Computed values

Calculations on a (311) slab of K$_{3}$Ge$_{13}$Si$_{4}$ in Fd-3m, #227 with DFT-r2SCAN yield a surface energy of 0.44 J m⁻².
Calculations on HfAg$_{3}$Y$_{3}$Te$_{8}$ in R-3m, #166 with r2SCAN+rVV10 shifted to the HSE06 gap yield a static refractive index n(0) of 3.12, an electronic contribution to the dielectric constant of 9.72, a refractive index n (λ = 589 nm) of 4.22, an optical anisotropy Δn in the long-wavelength limit of 0.139, a birefringence (λ = 589 nm) of 0.409 and a photon energy hν at the 1 per micron onset of direct absorption of 1.57 eV.